Calculated properties

compound	space group	case	theory	remark	result
Mn2Ir	Cmcm	(131) surface, ending in Mn2Ir over Mn2Ir	DFT-r2SCAN	-	moment within spheres of topmost atoms (Mn) 3.94 μB
LaScSb	I4/mmm, no. 139	(103) slab, outermost layer a half layer of Sc, subsurface Sb	r2SCAN+rVV10	-	moment within spheres of topmost atoms (Sc) 0.52 μB; moment within spheres of topmost atoms (La) 0.19 μB
ilmenite cobalt metatitanate	-	(10-11) slab, outermost layer O, subsurface Co	r2SCAN+U	-	moment within spheres of topmost atoms (Co) 2.45 μB
Nd3FeGaSe7	P63	(11-20) surface, ending in Nd over Nd and Se	DFT-r2SCAN	4f moments left out	moment within spheres of topmost atoms (Fe) 3.40 μB
AgIrSbO6	P-31c, no. 163	(0001) slab, outermost layer a half layer of Ag, subsurface 3 O	DFT-r2SCAN	-	moment within spheres of topmost atoms (Ir) 0.88 μB
FeWN2	P63/mmc, no. 194	(10-10) slab, outermost layer N, subsurface FeW	DFT-r2SCAN	-	moment within spheres of topmost atoms (Fe) 3.30 μB
CeNiGe2	Cmcm, no. 63	(010) slab, outermost layer Ge, subsurface Ce	DFT-r2SCAN	-	moment within spheres of topmost atoms (Ce) 0.89 μB
Cu2UO2(PO4)2	C2/m	(100) surface, ending in half a plane of Cu over 2 O	DFT-r2SCAN	-	moment within spheres of topmost atoms (Cu) 0.64 μB
Ba2La2NiTe2O12	R-3, no. 148	(01-12) slab, outermost layer LaO, subsurface O	r2SCAN+U	-	moment within spheres of topmost atoms (Ni) 1.64 μB
RbYbS2	R-3m, no. 166	(10-14) slab, outermost layer S, subsurface RbYb	r2SCAN+rVV10	-	moment within spheres of topmost atoms (Yb) 0.74 μB
TiCrAs	P-62m, no. 189	(10-10) slab, outermost layer Ti, subsurface As	DFT-r2SCAN	-	moment within spheres of topmost atoms (Ti) 1.07 μB; moment within spheres of topmost atoms (Cr) 3.12 μB
SrMnSbF	P4/nmm, no. 129	(101) slab, outermost layer Sr, subsurface MnF	DFT-r2SCAN	-	moment within spheres of topmost atoms (Mn) 4.20 μB